Simulation summary

When PaTlRbCl₆ (P-31c) is calculated with r2SCAN+rVV10, the Pa magnetic moment is 0.93 μB. We ran r²SCAN on ScMnCuSe₃ (P2₁/m) and found that its electron effective mass mn* (density of states) is 0.70 m_e, its conduction-band effective DOS at 300 K is 1.5e+19 per cm³, its ΔE to next CB (same spin) is 0.17 eV, its hole effective mass is 0.91 m_e, its hole DOS mass mdh is 2.4 m_e and its 300 K effective density of valence-band states NV is 9.2e+19 per cm³.